Crystal, Symmetry, Theory, Result, experiment
orthorhombic LiLa3Se4, "Cmmm, No. 65", r2SCAN+rVV10, shear modulus 31 GPa; Young's modulus 78 GPa, -
tetragonal IrPt6Cu, "I4/mmm, No. 139", r2SCAN, shear modulus 86.1 GPa; Young's modulus 233 GPa; Poisson ratio 0.36; density 20.1 g/cm³; hydrostatic bulk modulus 268 GPa; universal anisotropy index 0.47, -
orthorhombic Sr3Mg4Sn4, "Immm, No. 71", r2SCAN, shear modulus 32.7 GPa; Young's modulus 77.9 GPa; Poisson ratio 0.19; density 4.44 g/cm³; hydrostatic bulk modulus 41.7 GPa; universal anisotropy index 0.35, -
Sr2ZnSnS5, Cmc21, r2SCAN, shear modulus 23.7 GPa; Young's modulus 60.7 GPa; Poisson ratio 0.28; density 4.11 g/cm³; hydrostatic bulk modulus 45.0 GPa; universal anisotropy index 1.4, -
hexagonal Rb2ThSi3O9, "P63/m, No. 176", r2SCAN, shear modulus 30.2 GPa; Young's modulus 76.6 GPa; Poisson ratio 0.27; density 4.25 g/cm³; hydrostatic bulk modulus 54.6 GPa; universal anisotropy index 0.06, -
CsBF4, Pnma, r2SCAN, shear modulus 6.5 GPa; Young's modulus 17.2 GPa; Poisson ratio 0.33; density 3.44 g/cm³; hydrostatic bulk modulus 16.1 GPa; universal anisotropy index 0.77, density = 3.305 g/cm³ (barite type)
orthorhombic Sr2Ag3Ga2, "Cmcm, No. 63", r2SCAN, shear modulus 18.5 GPa; Young's modulus 49.3 GPa; Poisson ratio 0.33; density 6.27 g/cm³; hydrostatic bulk modulus 48.6 GPa; universal anisotropy index 1.2, -
orthorhombic Zn2TaN3, "Cmc21, No. 36", r2SCAN+rVV10, shear modulus 59 GPa; Young's modulus 159 GPa, -
Lu3AlO6, R-3, r2SCAN, shear modulus 80.4 GPa; Young's modulus 209 GPa; Poisson ratio 0.30; density 8.71 g/cm³; hydrostatic bulk modulus 176 GPa; universal anisotropy index 0.36, -
Mn4FeAl5, P4/mmm, r2SCAN, shear modulus 73.3 GPa; Young's modulus 178 GPa; Poisson ratio 0.22; density 4.99 g/cm³; hydrostatic bulk modulus 102 GPa; universal anisotropy index 1.7, -
BaCu2SiTe4, P3121, r2SCAN+rVV10, shear modulus 23 GPa; Young's modulus 59 GPa, -
cubic Tm3Au3Sb4, "I-43d, No. 220", r2SCAN, shear modulus 43.2 GPa; Young's modulus 112 GPa; Poisson ratio 0.29; density 11.1 g/cm³; hydrostatic bulk modulus 90.3 GPa; universal anisotropy index 0.00, -
cubic YbCu4Ag, "F-43m, No. 216", r2SCAN, shear modulus 40.1 GPa; Young's modulus 107 GPa; Poisson ratio 0.34; density 10.1 g/cm³; hydrostatic bulk modulus 110 GPa; universal anisotropy index 0.00, -
cubic BiRhS, "P213, No. 198", r2SCAN, shear modulus 67.4 GPa; Young's modulus 170 GPa; Poisson ratio 0.26; density 9.67 g/cm³; hydrostatic bulk modulus 119 GPa; universal anisotropy index 0.17, "density = 9.88 g/cm³ (pyrite-type derivative, 298 K, X-ray density)"
Mg2Ni3Zn, R-3m, r2SCAN, shear modulus 53 GPa; Young's modulus 138 GPa, -
hexagonal Ta5S8, "P63/mmc, No. 194", r2SCAN, shear modulus 71.8 GPa; Young's modulus 175 GPa; Poisson ratio 0.22; density 8.05 g/cm³; hydrostatic bulk modulus 102 GPa; universal anisotropy index 0.13, -
rhombohedral Bi3InTe6, "R3m, No. 160", r2SCAN+rVV10, shear modulus 10 GPa; Young's modulus 27 GPa, -
K2Mn2C12O12·2H2O, P21/c, r2SCAN+rVV10, shear modulus 16.2 GPa; Young's modulus 43.2 GPa; Poisson ratio 0.33; density 2.52 g/cm³; hydrostatic bulk modulus 39.8 GPa; universal anisotropy index 1.7, -
BiSc3(BO3)4, R32, r2SCAN, shear modulus 56.2 GPa; Young's modulus 151 GPa; Poisson ratio 0.34; density 4.37 g/cm³; hydrostatic bulk modulus 154 GPa; universal anisotropy index 1.6, -
tetragonal Zr2Fe2Ga, "P4/mbm, No. 127", r2SCAN, shear modulus 43.2 GPa; Young's modulus 115 GPa; Poisson ratio 0.33; density 7.16 g/cm³; hydrostatic bulk modulus 114 GPa; universal anisotropy index 1.8, -
Ba4SrAl5Sn, P-6m2, r2SCAN, shear modulus 23.2 GPa; Young's modulus 56.6 GPa; Poisson ratio 0.22; density 4.25 g/cm³; hydrostatic bulk modulus 33.4 GPa; universal anisotropy index 0.03, -
triclinic Al2Ge3O9, "P-1, No. 2", r2SCAN, shear modulus 140 GPa; Young's modulus 351 GPa, -
cubic Sr3InO, "Pm-3m, No. 221", r2SCAN+rVV10, shear modulus 30.1 GPa; Young's modulus 73.7 GPa; Poisson ratio 0.22; density 4.71 g/cm³; hydrostatic bulk modulus 44.3 GPa; universal anisotropy index 0.35, -
tetragonal TaAgAu, "P4/nmm, No. 129", r2SCAN, shear modulus 29.6 GPa; Young's modulus 83.4 GPa; Poisson ratio 0.41; density 15.4 g/cm³; hydrostatic bulk modulus 153 GPa; universal anisotropy index 12, -
trigonal Hf3MoZn2, "P-3m1, No. 164", r2SCAN, shear modulus 58 GPa; Young's modulus 153 GPa, -
tetragonal MnRh3Ga4, "P4/mmm, No. 123", r2SCAN, shear modulus 67.0 GPa; Young's modulus 177 GPa; Poisson ratio 0.32; density 9.76 g/cm³; hydrostatic bulk modulus 162 GPa; universal anisotropy index 0.68, -
La3Co7Zn2, R-3m, r2SCAN, shear modulus 23.2 GPa; Young's modulus 64.2 GPa; Poisson ratio 0.38; density 8.08 g/cm³; hydrostatic bulk modulus 89.3 GPa; universal anisotropy index 3.5, -
monoclinic CaLa2ScTe4, "P2/m, No. 10", r2SCAN+rVV10, shear modulus 27.6 GPa; Young's modulus 71.3 GPa; Poisson ratio 0.29; density 5.88 g/cm³; hydrostatic bulk modulus 56.6 GPa; universal anisotropy index 3.1, -
rhombohedral dizirconium carbide (Zr2C), "R-3m, No. 166", r2SCAN, shear modulus 65.1 GPa; Young's modulus 166 GPa; Poisson ratio 0.27; density 6.21 g/cm³; hydrostatic bulk modulus 121 GPa; universal anisotropy index 2.0, -
tetragonal AgCuCdSiTe4, "I-4, No. 82", r2SCAN+rVV10, shear modulus 18 GPa; Young's modulus 49 GPa, -
orthorhombic InMoO4, "Cmmm, No. 65", r2SCAN+U, shear modulus 88 GPa; Young's modulus 232 GPa, -
trigonal NaSrNb3Te3O18, "P-3m1, No. 164", r2SCAN, shear modulus 89.5 GPa; Young's modulus 209 GPa, -